{"formula": "Ga1 Hf2 N1 Zr1", "sg": "No. 63", "xc": "r2SCAN+rVV10", "conventional cell volume [Å³]": 329.0, "number of formula units Z": 4}
{"formula": "Ir2 Ru1 Te6", "sg": "No. 12", "xc": "r2SCAN", "conventional cell volume [Å³]": 432.5, "number of formula units Z": 2}
{"formula": "As2 Cs1 Ru2", "sg": "No. 139", "xc": "r2SCAN", "unit cell volume (10 atoms) [Å³]": 243.6}
{"formula": "Hf1 N4 Zr2", "sg": "No. 122", "xc": "PBE", "unit-cell volume (28 atoms) [Å³]": 444.9}